crystal, symmetry, case, method, remark, result
"O-Na-Si glass (22.2 at.% Na and 22.2 at.% Si, balance O)", -, "Ti-for-Si substitution (Ti_Si), site-averaged, EF at the VBM, referenced to ω-Ti and elemental Si", DFT (r2SCAN), the same calculation in HSE06 failed its lab check; a learned potential made the glass, defect formation energy E_f in the +1 charge state -0.42 eV; defect formation energy E_f in the 0 charge state -0.73 eV; defect formation energy E_f in the -1 charge state 3.16 eV; defect formation energy E_f in the -2 charge state 7.75 eV
tetragonal Ni3P, -, -, DFT (r2SCAN), -, spectral width of the indefinite-permittivity range 0.00 eV; absorptive part ε2 of the interband dielectric function averaged from 800 to 2500 nm 40
Ti4SiC2, Cmcm, -, DFT (r2SCAN), -, bulk elastic modulus 189 GPa
LuNiGe (lutetium nickel germanide), Pnma, -, DFT (r2SCAN), -, C11 204 GPa; C12 58.0 GPa; C13 72.1 GPa; C22 235 GPa; C23 110 GPa; C33 209 GPa
Tl5AsS4Cl2, Amm2, -, r2SCAN+rVV10, -, thallium 6s occupation number per atom 1.9; Tl 6s-band center vs. VBM (occupied states) -4.11 eV; thallium 6p occupation number per atom 0.9; arsenic 4s occupation number per atom 1.4; As 4s-band center vs. VBM (occupied states) -13.05 eV; arsenic 4p occupation number per atom 2.7
K3VF6 (potassium vanadium fluoride), C2/m, -, r2SCAN+U, -, opposite-spin valence band edge below the VBM 3.60 eV; E_CBM(opposite spin) − E_CBM 1.25 eV
Sc-Zr-In compound Sc3Zr3In, P6_3/m, -, DFT (r2SCAN), -, rigidity modulus 30.2 GPa; Young's modulus E 79.9 GPa; negative ratio of transverse to axial strain 0.32; calculated density 5.28 g/cm³; bulk modulus B 74.3 GPa; AU 0.16
La2ThPuSe4, P2/m, -, r2SCAN+rVV10, -, "unsigned on-site spin magnetic moment (Pu, w/ SOC) 4.94 μ_B"
Ba2MgTaO6 (barium magnesium tantalum oxide), Fm-3m, -, DFT (r2SCAN), "metallic, and in good metals electrons carry most of the heat", B/G ratio 1.89; longitudinal sound velocity vL 5.60 km/s; S-wave velocity VS 3.12 km/s; mean acoustic wave velocity 3.47 km/s; T_Debye 431 K; glass limit of κ_lat 1.1 W/mK
Hf2Zr8MnSb5, I422, -, DFT (r2SCAN), -, V/N 21.7 Å³ per atom
HgMgCd4Se4Te2, Pmn2_1, 2/2 superlattice, DFT (PBEsol), -, hole eff. mass (directional harmonic avg.) 0.122 m0
Cs3RbAu2P2 (cesium rubidium gold phosphide), Pm, under biaxial strain of +3% in the (001) plane, r2SCAN-L, -, V/N 34.9 Å³ per atom